MACE-MPA-0 (machine-learned potential) predicts that P substituting for Si in Ga2SiTe (space group I-42d) (1 in 8) has a substitution energy of -1.04 eV.

r2SCAN+rVV10 predicts that a Sb2Te3(0001)/RbErO2(10-14) junction has an interfacial work of separation of 0.328 J/m², a d_min (film–substrate) of 3.32 Å and a dipole potential step across the interface of 0.898 eV.

r2SCAN+rVV10 predicts that Pnma NdRhO3(001) on P-3m1 Er2O2Se(01-11) has an interfacial work of separation of 1.21 J/m², a d_min (film–substrate) of 2.23 Å and a dipole potential step across the interface of -0.39 eV.

r2SCAN meta-GGA predicts that tetragonal scandium titanium rhodium silicide (Sc2TiRh5Si2) (space group P4/mbm) has an intraband plasma frequency of 4.06 eV, an rms electron group velocity at EF of 4.75 ×10⁵ m/s, a bulk resistivity × electron mean free path of 15.4 ×10⁻¹⁶ Ω m², a minimum unscreened plasma frequency of 1.58 eV, a maximum Drude plasma frequency of 6.68 eV and a ρλ along the most favorable axis of 6.02 ×10⁻¹⁶ Ω m².

r2SCAN+U+rVV10 predicts that K2Co(CO3)2·4H2O (space group P21/c) (at 300 K) has a lattice thermal conductivity along the b axis of 1.2 W/m·K and a lattice part of the thermal conductivity along c of 1.2 W/m·K.

r2SCAN meta-GGA predicts that elpasolite Cs2NaYF6 (space group Fm-3m) (at 300 K) has a phonon frequency below which 50% of the heat is carried of 42 cm⁻¹ and a phonon frequency below which 90% of the heat is carried of 182 cm⁻¹.

r2SCAN meta-GGA gives hexagonal Sc3CoGa5 intermetallic (space group P-62m) a magnitude of CQ(Co) of 12.5 MHz and a frequency of the uppermost Co NQR line of 2.67 MHz.

r2SCAN meta-GGA predicts that ZrRhCu (space group Cmcm) has a main component Vzz of the EFG tensor at Zr of 4.65 ×10²¹ V/m², an electric field gradient asymmetry η at the zirconium nucleus of 0.22, a magnitude of CQ(Zr) of 19.8 MHz, a frequency of the uppermost Zr NQR line of 5.88 MHz, a main component Vzz of the EFG tensor at Rh of -5.15 ×10²¹ V/m² and an electric field gradient asymmetry η at the rhodium nucleus of 0.25.

r2SCAN+rVV10 with HSE06 band edges predicts that Cr on the As site in orpiment (As2S3) (Wyckoff 4e, x = 0.38, y = 0.18, z = 0.01) has an emission FWHM at 300 K for hole capture in charge state -1 of 0.36 eV.

r2SCAN meta-GGA gives tetragonal lithium copper hafnium oxide (Li2CuHfO4) (space group I-4m2) an n-type DOS effective mass of 7.1 m_0, an effective conduction band density of states (300 K) of 4.7e+20 cm⁻³, an energy distance to the next-lowest conduction band with the same spin orientation of 3.83 eV, a mh* of 3.9 m_0, a mh* (DOS) of 5.6 m_0 and a NV (300 K) of 3.3e+20 cm⁻³.

r2SCAN meta-GGA predicts that the interface between Sb and BP(110) has an interfacial energy per unit area (γ_int) of 1.56 J/m².

r2SCAN, of the electrons alone, at long wavelengths predicts that tetragonal Ag2CdSiTe4 (space group I-4) has a birefringence of 0.001 and an index of refraction of 3.013.